First-principles data

Within r2SCAN+U, Zn4MnO5 [P3m1] (at 300 K) is found to have a phonon frequency at which cumulative κ_lat reaches 50% of the total of 78 cm⁻¹ and a phonon frequency at which cumulative κ_lat reaches 90% of the total of 159 cm⁻¹. Rh3VS4 [P-43m] (calculated at 300 K) was studied in r2SCAN, where its phonon frequency at which cumulative κ_lat reaches 50% of the total equals 33 cm⁻¹ and its phonon frequency at which cumulative κ_lat reaches 90% of the total equals 128 cm⁻¹. La2MnAgAs2O2 [P-4m2] (calculated at 600 K) was studied in r2SCAN, where its phonon frequency at which cumulative κ_lat reaches 50% of the total equals 60 cm⁻¹ and its phonon frequency at which cumulative κ_lat reaches 90% of the total equals 355 cm⁻¹. potassium bismuth sulfide [R-3m] (calculated at 300 K) was studied in r2SCAN+rVV10, where its phonon frequency at which cumulative κ_lat reaches 50% of the total equals 56 cm⁻¹ and its phonon frequency at which cumulative κ_lat reaches 90% of the total equals 139 cm⁻¹. calcium nitride hydride [Fd-3m] (calculated at 600 K) was studied in r2SCAN, where its phonon frequency at which cumulative κ_lat reaches 50% of the total equals 79 cm⁻¹ and its phonon frequency at which cumulative κ_lat reaches 90% of the total equals 218 cm⁻¹. KYO2 [R-3m] (calculated at 300 K) was studied in r2SCAN, where its phonon frequency at which cumulative κ_lat reaches 50% of the total equals 98 cm⁻¹ and its phonon frequency at which cumulative κ_lat reaches 90% of the total equals 215 cm⁻¹. OsPS [P21/c] (calculated at 300 K) was studied in r2SCAN, where its phonon frequency at which cumulative κ_lat reaches 50% of the total equals 88 cm⁻¹ and its phonon frequency at which cumulative κ_lat reaches 90% of the total equals 160 cm⁻¹. ScAlTeO6 [P-31c] (calculated at 600 K) was studied in r2SCAN, where its phonon frequency at which cumulative κ_lat reaches 50% of the total equals 95 cm⁻¹ and its phonon frequency at which cumulative κ_lat reaches 90% of the total equals 286 cm⁻¹. Within r2SCAN, monazite-type LaAsO4 [P21/c] (at 300 K) is found to have a phonon frequency at which cumulative κ_lat reaches 50% of the total of 58 cm⁻¹ and a phonon frequency at which cumulative κ_lat reaches 90% of the total of 241 cm⁻¹. Within r2SCAN, AgCu2PS4 [I-42m] (at 300 K) is found to have a phonon frequency at which cumulative κ_lat reaches 50% of the total of 42 cm⁻¹ and a phonon frequency at which cumulative κ_lat reaches 90% of the total of 92 cm⁻¹. Within r2SCAN, Gd5Ru2O12 [C2/m] (at 600 K) is found to have a phonon frequency at which cumulative κ_lat reaches 50% of the total of 58 cm⁻¹ and a phonon frequency at which cumulative κ_lat reaches 90% of the total of 239 cm⁻¹. Within r2SCAN, Hf2RuPdSb2 [I-42d] (calculated at 300 K) is found to have a phonon frequency at which cumulative κ_lat reaches 50% of the total of 58 cm⁻¹ and a phonon frequency at which cumulative κ_lat reaches 90% of the total of 126 cm⁻¹. BaCa2P2 [P-3m1] (calculated at 600 K) was studied in r2SCAN+rVV10, where its phonon frequency at which cumulative κ_lat reaches 50% of the total equals 47 cm⁻¹ and its phonon frequency at which cumulative κ_lat reaches 90% of the total equals 188 cm⁻¹. gallium nitride (calculated at 300 K) was studied in r2SCAN, where its phonon frequency at which cumulative κ_lat reaches 50% of the total equals 115 cm⁻¹ and its phonon frequency at which cumulative κ_lat reaches 90% of the total equals 222 cm⁻¹. Within r2SCAN, Ba2SrRuO6 [I4/m] (calculated at 300 K) is found to have a phonon frequency at which cumulative κ_lat reaches 50% of the total of 66 cm⁻¹ and a phonon frequency at which cumulative κ_lat reaches 90% of the total of 394 cm⁻¹. sodium molybdate [Fd-3m] (calculated at 600 K) was studied in r2SCAN, where its phonon frequency at which cumulative κ_lat reaches 50% of the total equals 70 cm⁻¹ and its phonon frequency at which cumulative κ_lat reaches 90% of the total equals 816 cm⁻¹. Tl2CdSnS4 [I-42m] (calculated at 300 K) was studied in r2SCAN+rVV10, where its phonon frequency at which cumulative κ_lat reaches 50% of the total equals 79 cm⁻¹ and its phonon frequency at which cumulative κ_lat reaches 90% of the total equals 143 cm⁻¹. Cd2Sb2O7 [Fd-3m] (at 600 K) was studied in r2SCAN, where its phonon frequency at which cumulative κ_lat reaches 50% of the total equals 54 cm⁻¹ and its phonon frequency at which cumulative κ_lat reaches 90% of the total equals 305 cm⁻¹. Within r2SCAN+rVV10, Ba2ScAlS5 [Cmc21] (calculated at 600 K) is found to have a phonon frequency at which cumulative κ_lat reaches 50% of the total of 43 cm⁻¹ and a phonon frequency at which cumulative κ_lat reaches 90% of the total of 166 cm⁻¹. Within r2SCAN, CuAu-ordered Ga0.5Al0.5N [P-4m2] (calculated at 600 K) is found to have a phonon frequency at which cumulative κ_lat reaches 50% of the total of 128 cm⁻¹ and a phonon frequency at which cumulative κ_lat reaches 90% of the total of 315 cm⁻¹. Within r2SCAN, SmBi2O4Cl [P4/mmm] (calculated at 600 K) is found to have a phonon frequency at which cumulative κ_lat reaches 50% of the total of 60 cm⁻¹ and a phonon frequency at which cumulative κ_lat reaches 90% of the total of 326 cm⁻¹. SnSeS [P63mc] (calculated at 300 K) was studied in r2SCAN+rVV10, where its phonon frequency at which cumulative κ_lat reaches 50% of the total equals 49 cm⁻¹ and its phonon frequency at which cumulative κ_lat reaches 90% of the total equals 109 cm⁻¹. Within r2SCAN+rVV10, BaIn2Se4 [I422] (calculated at 300 K) is found to have a phonon frequency at which cumulative κ_lat reaches 50% of the total of 38 cm⁻¹ and a phonon frequency at which cumulative κ_lat reaches 90% of the total of 85 cm⁻¹. Within r2SCAN+rVV10, Ag2CdSiTe4 [I-42m] (at 300 K) is found to have a phonon frequency at which cumulative κ_lat reaches 50% of the total of 22 cm⁻¹ and a phonon frequency at which cumulative κ_lat reaches 90% of the total of 81 cm⁻¹.